compound, symmetry, case, theory, remark, total magnetic moment per atom [μ_B/atom]
Ag3InF7, Cm, -, r2SCAN, -, 0.09
CaCo5As3, Cmcm, -, r2SCAN, -, 0.00
tetragonal Zr5Au4Co, No. 123, -, PBEsol, doubtful, 0.08
Y2V2O7, Fd-3m, +0.75% biaxial strain in the (111) plane, r2SCAN, -, 0.18
orthorhombic Y2HfS5, No. 62, -, r2SCAN+rVV10, -, 0.00
Yb2CdS4, Fd-3m, -, vdW-DF-cx, in its own antiferromagnetic order, 0.00
K3Ni2O4, Cmcm, -, r2SCAN+U, the magnetic order is undecided, 0.11
monoclinic Ca3Co3(AsO4)4, No. 14, -, r2SCAN+U, -, 0.00
tetragonal Ca2Ag2Hg, No. 127, -, r2SCAN+rVV10, -, 0.00
tetragonal RbCrSe2, No. 119, -, WC, -, 0.75
triclinic GaAlGe5O13, No. 2, -, r2SCAN+rVV10, -, 0.00
monoclinic ordered Ba0.5Sr0.5SnSe1.5S0.5, No. 4, -, r2SCAN, -, 0.00